A Cd vacancy (V_Cd) in MgHgCd2S4 [I-42m] was studied in HSE06 hybrid DFT, where its ε(4+/2+) − E_v equals 0.19 eV, its E_c − ε(4+/2+) equals 2.03 eV, its ε(2+/0) − E_v equals 0.91 eV, its E_c − ε(2+/0) equals 1.31 eV, its ε(0/2-) − E_v equals 1.15 eV and its E_c − ε(0/2-) equals 1.06 eV.

A substitutional Mg impurity at the La site (Mg_La) in LaZnPO [P4/nmm] was studied in HSE06 hybrid DFT, where its ε(0/1-) − E_v equals 0.02 eV and its E_c − ε(0/1-) equals 1.42 eV.